* Cu contact on CdTe (110): r²SCAN interface energy per unit area 1.05 J/m^2
* BiTi2TaO8 [C2/m]: r²SCAN absolute value of the nuclear quadrupole coupling constant of titanium 41.4 MHz, highest Ti NQR frequency 8.83 MHz, tantalum electric field gradient (V_zz) -10.7 ×10²¹ V/m², (V_xx − V_yy)/V_zz at the Ta site 0.38, absolute value of the nuclear quadrupole coupling constant of tantalum 823 MHz, highest Ta NQR frequency 174 MHz
* Sc2Mo3O12 [Pbcn], Sc antisite on the Mo site (ScMo), on the 8d position, fractional coordinates 0.14, 0.4, 0.38: r2SCAN with HSE06 band edges N_unpaired (q = +2) 1, N_unpaired (q = 0) 1, N_unpaired (q = -1) 0.00, N_unpaired (q = -2) 1, N_unpaired (q = -3) 0.00
* Zr2RuAl3 [P63/mmc], ruthenium-99 Mössbauer spectra: r²SCAN Ru Mössbauer shift δ (w.r.t. Ru metal) -0.17 mm/s, eQV_zz(Ru) 0.32 mm/s, ruthenium electric field gradient (V_zz) 4.19 ×10²¹ V/m², (V_xx − V_yy)/V_zz at the Ru site 0.00
* CsYSnCl6 [P312], (11-20) surface, 7.2 Å film: GGA-PBEsol calculated bandgap 3.9 eV
* Li2ZnSnO4 [Pc]: HSE calculated direct band gap 3.69 eV, calculated band-gap energy (incl. SOC) 3.69 eV, calculated smallest direct gap including spin–orbit coupling (SOC) 3.69 eV
* Ca3Ni7Sn2 [R-3m]: r²SCAN distance between nearest nickel atoms 2.44 angstrom, shortest Ni–Sn distance 2.53 angstrom, shortest Ca–Ni distance 3.00 angstrom, shortest Ca–Sn distance 3.10 angstrom
* KNaS [Pnma], P replacing S (PS): r2SCAN with HSE06 band edges free-to-bound emission linewidth at 300 K (hole capture in charge state -1) 0.42 eV
* wurtz-kesterite Li2ZnSnSe4: r²SCAN C46 -0.5 GPa
* AgCu2F6 [P21/c]: r2SCAN+U highest spin moment in any atom-centred sphere 0.78 μB, stabilization energy of the best altermagnetic state over the best competing magnetic state -2.0 meV per magnetic atom
* Cs2ZrO3 [Cmcm], gap: HSE06, wavelength: 589, thickness: 500: r2SCAN with independent particles and HSE06's gap, at long wavelengths static refractive index in the independent-particle approximation 1.82, static birefringence Δn (IPA) 0.054
* Ba6Te3Se2S [C2/m]: r2SCAN+rVV10 C11 82.5 GPa, C12 13.4 GPa, C13 14.8 GPa, C22 63.2 GPa, C23 34.1 GPa, C33 61.6 GPa
* YZnSbO [P4/nmm]: r²SCAN density of states effective mass for electrons 1.5 m₀, 300 K effective density of conduction-band states N_C 4.5e+19 per cm³, energy separation to the next conduction band 0.00 eV, m_h* 0.33 m₀, hole density-of-states effective mass 2.1 m₀, N_V (300 K) 7.7e+19 per cm³
* LaCoIn6 [P4/mmm]: BEEF-vdW C33 72.62 GPa, C44 26.76 GPa, Hill-averaged Poisson ratio 0.286, longitudinal wave velocity of the polycrystalline aggregate 3.457 km s⁻¹, polycrystalline transverse sound velocity 1.892 km s⁻¹, Debye temperature from elastic constants 213.2 K
* Au (001) on top of RuB2 (110) (ruthenium diboride type): r2SCAN+rVV10 interfacial cleavage energy 2.88 J/m^2, adhesion energy W_ad (capped at twice the metal's surface energy) 2.79 J/m^2, Young contact angle θ_Y 0 deg, interlayer distance at the interface 1.97 angstrom
* YAg3P2S8 [C2/c], electrons: r2SCAN+SOC 600 K Seebeck coefficient when doped to 1e+18 carriers per cubic centimeter -662 uV/K, 600 K Seebeck coefficient when doped to 1e+19 carriers per cubic centimeter -465 uV/K, 600 K Seebeck coefficient when doped to 1e+20 carriers per cubic centimeter -272 uV/K, 600 K Seebeck coefficient when doped to 1e+21 carriers per cubic centimeter -97 uV/K